With PET-OMat-S (machine-learned potential), we obtain for Ga$_{3}$AlPBi$_{3}$ (Amm2, No. 38) a unit cell volume (Z = 2) of 484.8 Å³.
With r²SCAN, we obtain for Hf4SbAsP2 (P-6m2) a unit cell volume of 156.8 Å³, a number of atoms in the cell of 8 and a volume per atom of 19.60 Å³.
Calculations on Ti$_{4}$FeRh (P4/mmm, No. 123) with GGA-PBEsol yield a unit cell volume (6 atoms) of 85.45 Å³ and a volume per atom of 14.24 Å³.
With PET-MAD-S 1.6 (machine-learned potential), we obtain for HfCuGaAl (Pmmm, No. 47) a unit cell volume of 62.10 Å³ and a number of formula units Z of 1.
Calculations on Fe8Co2SnGe (I4/mmm) with GGA-PBEsol yield a unit cell volume of 281.1 Å³, a number of formula units Z of 2 and a volume per atom of 11.71 Å³.
Calculations on CoNi$_{4}$Ru$_{2}$Al$_{4}$ (P3m1, No. 156) with GGA-PBEsol yield a unit cell volume (Z = 1) of 138.2 Å³ and a volume per atom of 12.57 Å³.
Calculations on Na$_{2}$Li$_{2}$ZrS$_{3}$O (Cm, No. 8) with HSE yield a unit cell volume of 320.6 Å³ and a number of formula units Z of 2.
Calculations on LaGaBiSb (C222$_{1}$, No. 20) with r²SCAN yield a unit cell volume of 465.1 Å³, a number of atoms in the cell of 16 and a volume per atom of 29.07 Å³.